DFT results

Task: estimate the HSE06 result for $\mathrm{Sn_{Al}}$ (next to 1 C and 3 N) in Al$_{6}$C$_{3}$N$_{2}$ [R-3m] (1 in every 24 substituted).
Answer: computed maximum gap around the Fermi energy 0.703 eV and computed ε(lowest unoccupied) − ε(highest occupied) 0.000 eV

Q: What does r2SCAN give for NiIrSn [P6$_{3}$/mmc]?
A: The formation energy is -0.08 eV atom⁻¹.

Q: What does r2SCAN give for HfPt$_{2}$Ag [I4/mmm]?
A: The Hf 5d partial density of states at the Fermi level per eV per Hf atom is 0.61, the Pt 5d partial density of states at the Fermi level per eV per Pt atom is 0.11 and the Ag 4d partial density of states at the Fermi level per eV per Ag atom is 0.055.

Task: estimate the HSE06 result for a $\mathrm{Ta_{Hf}}$-$\mathrm{Y_{Hf}}$ pair in m-HfO$_{2}$.
Answer: association energy (positive = bound) for $\mathrm{Ta_{Hf}}^{•}$ + $\mathrm{Y_{Hf}}^{×}$ -> ($\mathrm{Ta_{Hf}}$-$\mathrm{Y_{Hf}}$)$^{•}$ 0.13 eV, association energy (positive = bound) for $\mathrm{Ta_{Hf}}^{•}$ + $\mathrm{Y_{Hf}}$′ -> ($\mathrm{Ta_{Hf}}$-$\mathrm{Y_{Hf}}$)$^{×}$ 0.31 eV, association energy (positive = bound) for $\mathrm{Ta_{Hf}}^{×}$ + $\mathrm{Y_{Hf}}$′ -> ($\mathrm{Ta_{Hf}}$-$\mathrm{Y_{Hf}}$)′ 0.08 eV and association energy (positive = bound) for $\mathrm{Ta_{Hf}}$′ + $\mathrm{Y_{Hf}}$′ -> ($\mathrm{Ta_{Hf}}$-$\mathrm{Y_{Hf}}$)′′ -0.13 eV

Q: What does r²SCAN+rVV10 give for MgZn2In4Al3SnSbN12 [P1]?
A: The formation energy is -0.55 eV atom⁻¹.

Q: What does r²SCAN+U shifted to the HSE06 gap give for MgNi$_{2}$F$_{6}$ [P-31m]?
A: The zero-frequency electronic refractive index is 1.50, the clamped-ion dielectric permittivity ε(∞) is 2.26, the n at 589 nm is 1.51, the zero-frequency electronic birefringence Δn(0) is 0.024, the birefringence at a wavelength of 589 nm is 0.025 and the reciprocal dispersive power is 81.

Task: estimate the r2SCAN result for Na₂BaInF₈ [P2/m].
Answer: DOS effective mass m$_{d}$* of the conduction band 13 mₑ, CB effective density of states at 300 K 1.1e+21 cm⁻³, hole effective mass 16 mₑ, m*$_{DOS}$,h 10 mₑ, effective density of states at the valence band edge at 300 K 8e+20 cm⁻³ and ΔE to next VB (same spin) 0.00 eV

Q: What does r2SCAN give for TiPd2Au3 [P21/m]?
A: The average partial charge on titanium by Bader partitioning is 1.61 e, the average partial charge on palladium by Bader partitioning is -0.24 e and the average partial charge on gold by Bader partitioning is -0.38 e.

Task: estimate the r2SCAN result for Ta$_{4}$Nb$_{2}$Au$_{3}$C$_{3}$ [C2/c].
Answer: Ta 5d partial density of states at the Fermi level per eV per Ta atom 0.70, Nb 4d partial density of states at the Fermi level per eV per Nb atom 0.80, Au 5d partial density of states at the Fermi level per eV per Au atom 0.16 and C 2p partial density of states at the Fermi level per eV per C atom 0.088

Q: What does LDA (VWN) give for Cs2Hg3Pb2S8 [P-1]?
A: The direction-averaged hole mass m$_{h}$ (harmonic mean) is 1.358 mₑ.

Q: What does r²SCAN+rVV10 give for a bilayer with ZrS$_{2}$ on top of PtSeTe (remark: unreliable, as it has next to no gap)?
A: The interlayer binding energy is 14.8 meV Å⁻², the d$_{int}$ is 3.50 Å and the interface dipole Δ is 0.347 eV.

Q: What does r2SCAN give for PbTaSe$_{2}$ [P-6m2]?
A: The formation energy is -0.77 eV atom⁻¹.